Simulation summary

crystal  symmetry  theory  remark  magnetic moment [μB per formula unit]
Gd3Ni8Sb4  Fm-3m  PBE+U  another spin order may be lower  22.14
NaScSi2O6  C2/c  r2SCAN  -  0.00
TiAg3  I4/mmm  HSE06  another spin order may be lower  1.36
LiMgWF6  P-31c  r2SCAN+U  -  0.00
CaZnNiF6  P4_2nm  r2SCAN+U  -  0.00
KMnPuTe3  P2_1/m  r2SCAN+rVV10  -  5.00
Ti2VPt5  Ibam  r2SCAN  -  0.00
Hg7CdZn8S16  P1  r2SCANh  -  0.00
Mg4ZrScFe2Rh8  I4/mmm  r2SCAN  another spin order may be lower  8.51
BaHg3ZnTe5  P2_13  r2SCAN+rVV10  -  0.00
Al3VO4Cl4  Fmm2  r2SCAN0  another spin order may be lower  2.00
CuPt3CrS5  P1  r2SCAN+rVV10  the magnetic order is undecided  0.00